DFT results

Compound & Space group & Functional & Result \\
\hline
hexagonal Sc$_{3}$(SeO$_{3}$)$_{4}$F & P6$_{3}$ & r2SCAN + spin-orbit coupling & spin-splitting energy ΔE (VB) 6 meV; valence-band spin-splitting coefficient α 0.08 eV Å; conduction-electron spin splitting 30 meV \\
monoclinic Sr$_{6}$Sn$_{2}$O & P2$_{1}$/c & r2SCAN + spin-orbit coupling & spin-splitting energy ΔE (VB) 0.00 meV; valence-band spin-splitting coefficient α 0.00 eV Å; conduction-electron spin splitting 0.00 meV; spin-splitting parameter α of the conduction band 0.00 eV Å \\
rhombohedral YScO$_{3}$ & R$\bar{3}$ & r2SCAN + spin-orbit coupling & spin-splitting energy ΔE (VB) 0.00 meV; valence-band spin-splitting coefficient α 0.00 eV Å; conduction-electron spin splitting 0.00 meV; spin-splitting parameter α of the conduction band 0.00 eV Å \\
trigonal NaPdIO$_{6}$ & P312 & r2SCAN + spin-orbit coupling & spin-splitting energy ΔE (VB) 86 meV; conduction-electron spin splitting 9 meV \\
triclinic NaMg$_{2}$(SO$_{3}$)$_{2}$(OH)·H$_{2}$O & P$\bar{1}$ & r2SCAN + spin-orbit coupling & spin-splitting energy ΔE (VB) 0.00 meV; valence-band spin-splitting coefficient α 0.00 eV Å; conduction-electron spin splitting 0.00 meV; spin-splitting parameter α of the conduction band 0.00 eV Å \\
HgAsP & R3m & r2SCAN + spin-orbit coupling & spin-splitting energy ΔE (VB) 0.00 meV; conduction-electron spin splitting 48 meV \\
Tl2AgICl6 & C2/m & r2SCAN + spin-orbit coupling & spin-splitting energy ΔE (VB) 0.00 meV; valence-band spin-splitting coefficient α 0.00 eV Å; conduction-electron spin splitting 0.00 meV; spin-splitting parameter α of the conduction band 0.00 eV Å \\
orthorhombic BaPdP$_{2}$O$_{7}$ & Pnma & r2SCAN + spin-orbit coupling & spin-splitting energy ΔE (VB) 0.00 meV; valence-band spin-splitting coefficient α 0.00 eV Å; conduction-electron spin splitting 0.00 meV; spin-splitting parameter α of the conduction band 0.00 eV Å \\
triclinic La$_{12}$SnGe$_{4}$S$_{28}$ & P1 & r2SCAN + spin-orbit coupling & spin-splitting energy ΔE (VB) 6 meV; conduction-electron spin splitting 0.00 meV \\
rhombohedral NaLiHg$_{2}$F$_{6}$ & R$\bar{3}$ & r2SCAN + spin-orbit coupling & spin-splitting energy ΔE (VB) 0.00 meV; valence-band spin-splitting coefficient α 0.00 eV Å; conduction-electron spin splitting 0.00 meV; spin-splitting parameter α of the conduction band 0.00 eV Å \\
rhombohedral CaSn(CO$_{3}$)$_{2}$ & R$\bar{3}$ & r2SCAN + spin-orbit coupling & spin-splitting energy ΔE (VB) 0.00 meV; valence-band spin-splitting coefficient α 0.00 eV Å; conduction-electron spin splitting 0.00 meV; spin-splitting parameter α of the conduction band 0.00 eV Å \\
orthorhombic Ba$_{2}$TeSe & Pmmn & r2SCAN + spin-orbit coupling & spin-splitting energy ΔE (VB) 0.00 meV; valence-band spin-splitting coefficient α 0.00 eV Å; conduction-electron spin splitting 0.00 meV; spin-splitting parameter α of the conduction band 0.00 eV Å \\
monoclinic C$_{11}$H$_{7}$ClFN$_{3}$O & Cc & r2SCAN + spin-orbit coupling & spin-splitting energy ΔE (VB) 0.00 meV; conduction-electron spin splitting 0.00 meV \\
orthorhombic Cs$_{2}$Se & Fdd2 & r2SCAN + spin-orbit coupling & spin-splitting energy ΔE (VB) 150 meV; conduction-electron spin splitting 0.00 meV \\
trigonal InAlTeO$_{6}$ & P$\bar{3}$1c & r2SCAN + spin-orbit coupling & spin-splitting energy ΔE (VB) 0.00 meV; valence-band spin-splitting coefficient α 0.00 eV Å; conduction-electron spin splitting 0.00 meV; spin-splitting parameter α of the conduction band 0.00 eV Å \\
hexagonal Ca$_{3}$Co(CN)$_{3}$ & P6$_{3}$/m & r2SCAN + spin-orbit coupling & spin-splitting energy ΔE (VB) 0.00 meV; valence-band spin-splitting coefficient α 0.00 eV Å; conduction-electron spin splitting 0.00 meV; spin-splitting parameter α of the conduction band 0.00 eV Å \\
HgBrF5 & C2/c & r2SCAN + spin-orbit coupling & spin-splitting energy ΔE (VB) 0.00 meV; valence-band spin-splitting coefficient α 0.00 eV Å; conduction-electron spin splitting 0.00 meV; spin-splitting parameter α of the conduction band 0.00 eV Å \\
monoclinic MgAl$_{2}$TeS$_{6}$ & C2/c & r2SCAN + spin-orbit coupling & spin-splitting energy ΔE (VB) 0.00 meV; valence-band spin-splitting coefficient α 0.00 eV Å; conduction-electron spin splitting 0.00 meV; spin-splitting parameter α of the conduction band 0.00 eV Å \\
monoclinic C$_{40}$H$_{26}$K$_{2}$O$_{8}$ & C2/c & r2SCAN + spin-orbit coupling & spin-splitting energy ΔE (VB) 0.00 meV; valence-band spin-splitting coefficient α 0.00 eV Å; conduction-electron spin splitting 0.00 meV; spin-splitting parameter α of the conduction band 0.00 eV Å \\
tetragonal Cs$_{2}$HgPdCl$_{6}$ & I4/mmm & r2SCAN + spin-orbit coupling & spin-splitting energy ΔE (VB) 0.00 meV; valence-band spin-splitting coefficient α 0.00 eV Å; conduction-electron spin splitting 0.00 meV; spin-splitting parameter α of the conduction band 0.00 eV Å \\
orthorhombic SrCu$_{2}$GeSe$_{4}$ & Ama2 & r2SCAN + spin-orbit coupling & spin-splitting energy ΔE (VB) 0.00 meV; valence-band spin-splitting coefficient α 0.08 eV Å; conduction-electron spin splitting 0.00 meV \\
orthorhombic BaZn$_{2}$Ti$_{2}$O$_{7}$ & Imm2 & r2SCAN + spin-orbit coupling & spin-splitting energy ΔE (VB) 10 meV; conduction-electron spin splitting 2 meV \\
orthorhombic Sr$_{7}$SnP$_{6}$ & Ibam & r2SCAN + spin-orbit coupling & spin-splitting energy ΔE (VB) 0.00 meV; valence-band spin-splitting coefficient α 0.00 eV Å; conduction-electron spin splitting 0.00 meV; spin-splitting parameter α of the conduction band 0.00 eV Å \\
monoclinic NaTlCuBr$_{3}$ & P2$_{1}$/m & r2SCAN + spin-orbit coupling & spin-splitting energy ΔE (VB) 0.00 meV; valence-band spin-splitting coefficient α 0.00 eV Å; conduction-electron spin splitting 0.00 meV; spin-splitting parameter α of the conduction band 0.00 eV Å \\
orthorhombic Sr$_{2}$HfSe$_{4}$ & Pbam & r2SCAN + spin-orbit coupling & spin-splitting energy ΔE (VB) 0.00 meV; valence-band spin-splitting coefficient α 0.00 eV Å; conduction-electron spin splitting 0.00 meV; spin-splitting parameter α of the conduction band 0.00 eV Å \\
monoclinic KVO$_{2}$(SO$_{4}$)·3H$_{2}$O & P2$_{1}$ & r2SCAN + spin-orbit coupling & spin-splitting energy ΔE (VB) 3 meV; conduction-electron spin splitting 0.00 meV \\
TlZnSbCl6 & P312 & r2SCAN + spin-orbit coupling & spin-splitting energy ΔE (VB) 0.00 meV; valence-band spin-splitting coefficient α 0.05 eV Å; conduction-electron spin splitting 250 meV \\
monoclinic Ba$_{2}$Ag$_{2}$HfSe$_{5}$ & C2/m & r2SCAN + spin-orbit coupling & spin-splitting energy ΔE (VB) 0.00 meV; valence-band spin-splitting coefficient α 0.00 eV Å; conduction-electron spin splitting 0.00 meV; spin-splitting parameter α of the conduction band 0.00 eV Å \\
trigonal BaMgMo$_{2}$O$_{8}$ & P$\bar{3}$m1 & r2SCAN + spin-orbit coupling & spin-splitting energy ΔE (VB) 0.00 meV; valence-band spin-splitting coefficient α 0.00 eV Å; conduction-electron spin splitting 0.00 meV; spin-splitting parameter α of the conduction band 0.00 eV Å \\